DFT results

Within HISS+SOC, Cu<sub>3</sub>Ni<sub>3</sub>Sn<sub>2</sub> [Fmmm] (+3% biaxial strain in the (100) plane, other dimensions held) (remark: doubtful: it relaxed to a cell whose proportions differ from the given one's by over 8%) is found to have a density of states within about 0.2 eV of the Fermi level of 0.352 states/eV per atom, an energy relative to the unstrained cell of 21.02 meV/atom and a mean in-plane stress, positive in tension of 7.732 GPa.

CoScSi<sub>2</sub>Ti [C2/m] was studied in DFT-LDA, where its density of states within about 0.2 eV of the Fermi level equals 0.628 states/eV per atom.

Ag<sub>4</sub>NiSc<sub>5</sub> [P4/mmm] was studied in r2SCAN meta-GGA, where its density of states within about 0.2 eV of the Fermi level equals 0.749 states/eV per atom.

PtRu<sub>2</sub>Ti [P4/mmm] was studied in r2SCAN meta-GGA, where its density of states within about 0.2 eV of the Fermi level equals 0.967 states/eV per atom and its mean Fermi velocity equals 4.312 10⁵ m/s.

Within HSE06 hybrid DFT, Ag<sub>2</sub>Al<sub>2</sub>CaMg [P-3m1] is found to have a density of states within about 0.2 eV of the Fermi level of 0.316 states/eV per atom.

Within GGA-PBEsol, As<sub>3</sub>GaIn<sub>4</sub>Sb<sub>2</sub> [Imm2] is found to have a density of states within about 0.2 eV of the Fermi level of 0.540 states/eV per atom.

Sr2Ag3Al [Cm] was studied in r2SCAN+SOC, where its density of states within about 0.2 eV of the Fermi level equals 0.580 states/eV per atom.

Within r2SCAN meta-GGA, IrTi7 [Fm-3m] (remark: doubtful: the average over energy may be far from the value at the Fermi level itself, and can even change the other way) is found to have a density of states within about 0.2 eV of the Fermi level of 1.767 states/eV per atom.

Within GGA-PBEsol, AuCuIrNi<sub>5</sub> [Immm] is found to have a density of states within about 0.2 eV of the Fermi level of 1.484 states/eV per atom, a spin polarisation near the Fermi level of -27.89 % and a largest spin moment on one atom of 0.292 μB.

Within MS-B86bl, Ag<sub>2</sub>As<sub>2</sub>Ba [I4/mmm] (+1.6% uniaxial strain along [001]) is found to have a density of states within about 0.2 eV of the Fermi level of 0.387 states/eV per atom, an energy relative to the unstrained cell of 1.016 meV/atom and a uniaxial stress, positive in tension of 0.663 GPa.

MgTiCu4 [F-43m] was studied in HSE06 hybrid DFT, where its density of states within about 0.2 eV of the Fermi level equals 0.403 states/eV per atom, its shear modulus (Hill average) equals 47.18 GPa, its Young's modulus (Hill average) equals 124.3 GPa, its elastic constant C11 equals 165.0 GPa, its elastic constant C12 equals 87.33 GPa and its elastic constant C44 equals 53.74 GPa.

CuNiY<sub>2</sub> [Amm2] was studied in DFT-LDA, where its density of states within about 0.2 eV of the Fermi level equals 0.674 states/eV per atom and its mean Fermi velocity equals 3.989 10⁵ m/s.

CLiNi<sub>3</sub> [Pm-3m] was studied in DFT-LDA, where its density of states within about 0.2 eV of the Fermi level equals 1.035 states/eV per atom and its largest spin moment on one atom equals 0.003 μB.

GeHfNSc<sub>6</sub> [F-43m] was studied in MS-B86bl, where its density of states within about 0.2 eV of the Fermi level equals 1.095 states/eV per atom.

Hf<sub>4</sub>PtZn [P4/mmm] was studied in GGA-PBEsol, where its density of states within about 0.2 eV of the Fermi level equals 0.659 states/eV per atom, its shear modulus (Hill average) equals 57.57 GPa, its Young's modulus (Hill average) equals 151.6 GPa, its elastic constant C11 equals 215.6 GPa, its elastic constant C12 equals 95.34 GPa and its elastic constant C13 equals 120.4 GPa.

Hf3NbGa2N2 [P3m1] was studied in HSE06 hybrid DFT, where its density of states within about 0.2 eV of the Fermi level equals 0.353 states/eV per atom.

Within GGA-PBEsol, CuSiY [P6<sub>3</sub>/mmc] is found to have a density of states within about 0.2 eV of the Fermi level of 0.437 states/eV per atom, a shear modulus (Hill average) of 63.74 GPa, a Young's modulus (Hill average) of 158.7 GPa, an elastic constant C11 of 225.2 GPa, an elastic constant C12 of 59.83 GPa and an elastic constant C13 of 73.52 GPa.

VCr5RhNi [Pmm2] was studied in GGA-PBEsol, where its density of states within about 0.2 eV of the Fermi level equals 1.559 states/eV per atom, its spin polarisation near the Fermi level equals -0.45 % and its largest spin moment on one atom equals 0.105 μB.

Within HSE06 hybrid DFT, B2 VRu [Pm-3m] (+1% biaxial strain in the (110) plane) is found to have a density of states within about 0.2 eV of the Fermi level of 1.172 states/eV per atom, a mean Fermi velocity of 4.014 10⁵ m/s, an energy relative to the unstrained cell of 1.057 meV/atom and a mean in-plane stress, positive in tension of 2.327 GPa.

Within HSE06 hybrid DFT, Rh3NiAl4 [P4/mmm] is found to have a density of states within about 0.2 eV of the Fermi level of 0.209 states/eV per atom.

CuGePS [R3m] was studied in GGA-PBEsol, where its density of states within about 0.2 eV of the Fermi level equals 0.084 states/eV per atom.

Within BEEF-vdW, CoSiTi [P4/nmm] (at 5 GPa) is found to have a density of states within about 0.2 eV of the Fermi level of 0.831 states/eV per atom.

Hf<sub>4</sub>N [Pm-3m] (-2.25% uniaxial strain along [001]) was studied in r2SCAN meta-GGA, where its density of states within about 0.2 eV of the Fermi level equals 0.852 states/eV per atom, its energy relative to the unstrained cell equals 5.248 meV/atom and its uniaxial stress, positive in tension equals -4.117 GPa.

AgInY<sub>4</sub> [P4/mmm] was studied in rSCAN, where its density of states within about 0.2 eV of the Fermi level equals 1.250 states/eV per atom.